Computed values

With r²SCAN+U and HSE06, we obtain for Mn3O4 (I41/amd) a strongest IR peak position of 485 1/cm, an infrared intensity IIR of the strongest IR-active phonon of 2524 km/mol, a ΣI_IR of 4615 km/mol and a highest infrared-active longitudinal optical mode frequency of 705 1/cm. Calculations on SnZr3C (Cmcm, No. 63) with r2SCAN meta-GGA yield a 11 component of the elastic stiffness tensor in Voigt notation of 234 GPa, a 12 component of the elastic stiffness tensor in Voigt notation of 102 GPa, a 13 component of the elastic stiffness tensor in Voigt notation of 92.3 GPa, a 22 component of the elastic stiffness tensor in Voigt notation of 152 GPa, a 23 component of the elastic stiffness tensor in Voigt notation of 94.0 GPa and a 33 component of the elastic stiffness tensor in Voigt notation of 267 GPa.